Calculated properties

With r2SCAN+U+rVV10, we obtain for TiOF (Pmmn) a net magnetic moment per formula unit of 0.00 μB.
With r2SCAN+U, we obtain for VMnO4 (C2/c) a net magnetic moment per formula unit of 0.00 μB.
Calculations on MgVI4 (P2/m) with r2SCAN+D3(BJ) (remark: another spin order may be lower) yield a net magnetic moment per formula unit of 3.0 μB.
Calculations on Sr23SiO24 (Cm) with DFT-r2SCAN yield a net magnetic moment per formula unit of 0.00 μB.
With DFT-HSE06, we obtain for Ga6FeY2 (Fm-3m) a net magnetic moment per formula unit of 2.35 μB.
Calculations on SrNiYTaO6 (F-43m) with DFT-HSE06 (remark: another spin order may be lower) yield a net magnetic moment per formula unit of 2.0 μB.
Calculations on TiWV2O8 (Pm) with DFT-PBE (remark: another spin order may be lower) yield a net magnetic moment per formula unit of 3.28 μB.
With DFT-PBE, we obtain for spinel cadmium indium oxide (Fd-3m) a net magnetic moment per formula unit of 0.00 μB.
With DFT-r2SCAN, we obtain for Cu2Ni9Nb (P4/mmm) a net magnetic moment per formula unit of 3.32 μB.
Calculations on PtVTe4 (P-3m1) with SCAN (remark: another spin order may be lower) yield a net magnetic moment per formula unit of 1.73 μB.
Calculations on ZnPtCe (Pnma) with r2SCAN+rVV10 (remark: the magnetic order is undecided) yield a net magnetic moment per formula unit of 0.97 μB.
With DFT-r2SCAN, we obtain for CuPd9Mn2 (P4/mmm) a net magnetic moment per formula unit of 0.00 μB.
With r2SCAN+rVV10, we obtain for GaAgCs2F6 (Fm-3m) a net magnetic moment per formula unit of 0.00 μB.